Computed values

We ran DFT (PBE) on BaPt (P6_3/mmc) and found that its unit cell volume (Z = 2) is 124.2 Å³.
We ran PET-OMat-S (machine-learned potential) on Fe5Pt6Pd (Cmmm) and found that its unit-cell volume (24 atoms) is 342.5 Å³.
We ran DFT-LDA on HfW2N2 (Immm) and found that its conventional cell volume is 115.8 Å³ and its number of formula units Z is 2.
When LaRuBN (P4/nmm) is calculated with r2SCAN meta-GGA, the volume of the conventional unit cell is 112.0 Å³ and the number of atoms in the cell is 8.
We ran r2SCAN meta-GGA on Cs3AuSn2 (R3) and found that its conventional cell volume (hexagonal axes, Z = 6) is 1781 Å³ and its volume per atom is 49.47 Å³.
When hexagonal Laves phase ScOs2 is calculated with r2SCAN meta-GGA, the conventional cell volume is 198.2 Å³, the number of atoms in the cell is 12 and the volume per atom is 16.52 Å³.
We ran MACE-MPA-0 (machine-learned potential) on Ni3GeSe4 (Pmm2) and found that its unit-cell volume is 158.7 Å³, its number of atoms in the cell is 8 and its volume per atom is 19.83 Å³.
When Sc4GaAlN6 (Amm2) is calculated with r2SCAN meta-GGA, the unit cell volume is 256.0 Å³, the number of atoms in the cell is 24 and the volume per atom is 10.67 Å³.
When YNiCoO4 (P-1) is calculated with r2SCAN+U, the unit cell volume is 632.2 Å³ and the number of atoms in the cell is 56.
When Ca2HgGa2O6 (R-3m) is calculated with MACE-MPA-0 (machine-learned potential), the volume of the conventional unit cell (hexagonal axes, 33 atoms) is 558.2 Å³.
When Co4Ni4Zn (I4/mmm) is calculated with r2SCAN meta-GGA, the volume of the unit cell is 196.4 Å³ and the number of formula units Z is 2.
We ran r2SCAN meta-GGA on Ag3P2O7 (Cmm2) and found that its unit cell volume is 373.7 Å³ and its number of atoms in the cell is 24.
We ran HSE06 hybrid DFT on rutile molybdenum(IV) oxide (P4_2/mnm) and found that its unit cell volume (6 atoms) is 67.68 Å³.
We ran MACE-MPA-0 (machine-learned potential) on CdSc2O4 (R3m) and found that its unit cell volume (hexagonal axes) is 582.4 Å³, its number of atoms in the cell is 42 and its volume per atom is 13.87 Å³.
When zinc-blende gallium(III) nitride (F-43m) is calculated with OFR2, the cell volume (Z = 4) is 91.68 Å³.
We ran MACE-MPA-0 (machine-learned potential) on PdRuCo8 (P2/m) and found that its unit-cell volume is 118.1 Å³, its number of atoms in the cell is 10 and its volume per atom is 11.81 Å³.